formula  theory  remark  ρ (Kubo-Greenwood, 300 K) [μΩ·cm]
a-La₀.₄₄Ti₀.₂₆Ca₀.₂₄W₀.₀₆  r2SCAN  a learned potential made the glass; the alloy has partly unmixed  190